First-principles data

Task: estimate the rev-vdW-DF2 result for ZrTiSn2S4Se4 (P3m1).
Answer: volume of the conventional unit cell 284.6 Å³, number of formula units Z 1 and volume per atom 23.72 Å³

Task: estimate the rVV10 result for W2S3Se (R3m).
Answer: volume of the conventional unit cell (hexagonal axes) 692.6 Å³ and number of formula units Z 6

Q: What does revPBE give for Ti3Ni3SiGe2 (P-62m)?
A: The unit cell volume is 125.6 Å³ and the number of atoms in the cell is 9.

Task: estimate the r2SCAN+rVV10 result for MnNi2Pd (P4/mmm).
Answer: conventional cell volume (4 atoms) 49.28 Å³

Task: estimate the DFT (r2SCAN) result for Ca2LaSiN (P4/mmm).
Answer: unit-cell volume 115.1 Å³ and number of formula units Z 1

Q: What does DFT (PBE) give for NbW3 (Pm-3m)?
A: The cell volume V (Z = 1) is 67.80 Å³ and the volume per atom is 16.95 Å³.

Task: estimate the DFT-LDA result for GeFBr (C2/m).
Answer: unit-cell volume 252.0 Å³, number of atoms in the cell 12 and volume per atom 21.00 Å³

Q: What does DFT-LDA give for GaAlNP (P3m1)?
A: The volume of the unit cell is 60.81 Å³ and the number of atoms in the cell is 4.

Q: What does DFT (r2SCAN) give for BaO2 (Pnma)?
A: The conventional cell volume (Z = 4) is 199.8 Å³ and the volume per atom is 16.65 Å³.

Task: estimate the DFT (PBEsol) result for Ti3WCu2 (P4/mmm).
Answer: unit cell volume (6 atoms) 87.45 Å³

Task: estimate the DFT (r2SCAN) result for Sc2Hf3Sb3 (Cmcm).
Answer: cell volume (Z = 4) 697.6 Å³

Task: estimate the DFT (r2SCAN) result for CdIn8 (I4/mmm).
Answer: volume of the unit cell 464.6 Å³, number of formula units Z 2 and volume per atom 25.81 Å³

Task: estimate the PBE+D3(BJ) result for Sb2S3 (R-3m).
Answer: cell volume V (hexagonal axes, Z = 3) 352.8 Å³

Q: What does PET-OMat-S (machine-learned potential) give for TaMoN2 (P4/mmm)?
A: The unit-cell volume (4 atoms) is 42.09 Å³.

Q: What does PET-MAD (a learned potential that was trained on r2SCAN), at its own relaxed structure and not DFT's give for senarmontite (Sb2O3)?
A: The conventional cell volume is 1449 Å³ and the number of formula units Z is 16.

Task: estimate the hybrid DFT (HSE06) result for YbB6 (Pm-3m).
Answer: volume of the unit cell (7 atoms) 70.49 Å³

Q: What does DFT (PBEsol) give for Zr4Mo (I4/m)?
A: The cell volume is 205.9 Å³ and the number of formula units Z is 2.

Q: What does DFT (r2SCAN) give for CaYMg4 (F-43m)?
A: The unit-cell volume (Z = 4) is 647.0 Å³.

Task: estimate the DFT (PBE) result for SiGe (P63/mmc).
Answer: cell volume (4 atoms) 73.39 Å³

Q: What does SevenNet-l3i5 (machine-learned potential) give for Ga3BSb4 (R3m)?
A: The cell volume V (hexagonal axes, Z = 3) is 626.6 Å³.

Q: What does DFT (PBEsol) give for TaW7 (Immm)?
A: The volume of the unit cell is 254.2 Å³, the number of formula units Z is 2 and the volume per atom is 15.88 Å³.

Task: estimate the DFT (r2SCAN) result for SrCaAl4 (Imm2).
Answer: conventional cell volume 287.0 Å³, number of formula units Z 2 and volume per atom 23.92 Å³

Task: estimate the DFT (r2SCAN) result for La6Ag3Zn (P21/m).
Answer: volume of the unit cell (Z = 2) 592.6 Å³

Q: What does hybrid DFT (HSE06) give for GeTcO4 (Cmmm)?
A: The volume of the unit cell (Z = 2) is 121.6 Å³.